r2SCAN gives a dilute P solute in CaRu2Ge2 (space group I4/mmm, no. 139) (remark: it replaces Ge) a heat of solution at saturation of -0.06 eV and a change of volume of -4.1 Å³ per solute atom.
r2SCAN predicts that a dilute P solute in Sr2CuMnO3S (space group P4/nmm, no. 129) (remark: it replaces Mn) has a heat of solution at saturation of 2.76 eV and a change of volume of 2.9 Å³ per solute atom.
r2SCAN gives a dilute Ni solute in MoRu7 (space group P-6m2, no. 187) (remark: it replaces Ru) a heat of solution at saturation of 0.21 eV and a change of volume of -2.6 Å³ per solute atom.
r2SCAN predicts that a dilute Nb solute in B82-Zr2Al (remark: it replaces Zr) has a heat of solution at saturation of 0.26 eV, a change of volume of -6.2 Å³ per solute atom and a strongest binding with a neighbouring vacancy of 0.07 eV.
r2SCAN gives a dilute Pd solute in CsCl-type FeRh (remark: it replaces Fe) a heat of solution at saturation of 0.01 eV, a change of volume of 3.8 Å³ per solute atom and a solute moment of 0.3 μB.
r2SCAN predicts that a dilute Cu solute in W2C (space group Pbcn) (remark: it replaces W) has a heat of solution at saturation of 1.35 eV and a change of volume of -1.4 Å³ per solute atom.
r2SCAN gives a dilute Cr solute in Ni8GeSi7 (space group P-1) (remark: it replaces Ni) a heat of solution at saturation of 0.98 eV, a change of volume of 3.4 Å³ per solute atom and a solute moment of 1.8 μB.
r2SCAN gives a dilute P solute in ordered TiGe1.5Si0.5 (space group C222_1, no. 20) (remark: it replaces Si) a heat of solution at saturation of 0.59 eV and a change of volume of -1.1 Å³ per solute atom.
r2SCAN gives a dilute Mo solute in ThRhGa (space group P-62m, no. 189) (remark: it replaces Rh) a heat of solution at saturation of 0.95 eV and a change of volume of 3.6 Å³ per solute atom.
r2SCAN gives a dilute Ta solute in Ti5Si3 (space group P6_3/mcm, no. 193) (remark: it replaces Ti) a heat of solution at saturation of 0.07 eV and a change of volume of -0.2 Å³ per solute atom.
r2SCAN predicts that a dilute Al solute in Ni2Ta9S6 (space group P-62m) (remark: it replaces Ni) has a heat of solution at saturation of 0.75 eV and a change of volume of 3.7 Å³ per solute atom.
r2SCAN+rVV10 gives a dilute Al solute in rock-salt SnTe (remark: it replaces Sn) a heat of solution at saturation of 1.00 eV and a change of volume of -15.5 Å³ per solute atom.
r2SCAN predicts that a dilute calcium substitutional on tantalum in AlB2-type TaB2 has a heat of solution at saturation of -0.53 eV, a change of volume of 4.2 Å³ per solute atom and a strongest binding with a neighbouring vacancy of -0.55 eV.
r2SCAN gives a dilute Fe solute in Y7Rh3 (space group P6_3mc, no. 186) (remark: it replaces Rh) a heat of solution at saturation of 0.90 eV, a change of volume of 0.2 Å³ per solute atom and a solute moment of -2.4 μB.
r2SCAN predicts that a dilute Mo solute in Ca3Ag8 (space group Im-3m) (remark: it replaces Ag) has a heat of solution at saturation of 2.28 eV, a change of volume of -2.2 Å³ per solute atom and a solute moment of 2.2 μB.
r2SCAN predicts that a dilute Ta solute in EuZn2Ge2 (space group P4/nmm, no. 129) (remark: it replaces Zn) has a heat of solution at saturation of 1.06 eV, a change of volume of 7.0 Å³ per solute atom and a solute moment of 0.2 μB.
r2SCAN gives a dilute Zn solute in SrCu4Sn2 (space group I4/mcm, no. 140) (remark: it replaces Cu) a heat of solution at saturation of 0.32 eV and a change of volume of 4.4 Å³ per solute atom.
r2SCAN predicts that a dilute Cu solute in ordered Zr0.25Ti0.75N (space group Pm-3m, no. 221) (remark: it replaces Ti) has a heat of solution at saturation of 1.21 eV and a change of volume of 0.8 Å³ per solute atom.
r2SCAN gives a dilute Si solute in monoclinic Ni4B3 (remark: it replaces B) a heat of solution at saturation of 0.80 eV and a change of volume of 5.7 Å³ per solute atom.
r2SCAN predicts that a dilute Ir solute in D024 ZrPd3 (space group P63/mmc) (remark: it replaces Pd) has a heat of solution at saturation of -0.09 eV and a change of volume of -0.7 Å³ per solute atom.
r2SCAN gives a dilute boron substitutional on silicon in Ir3Si (space group I4/mcm, no. 140) a heat of solution at saturation of 1.20 eV and a change of volume of -4.0 Å³ per solute atom.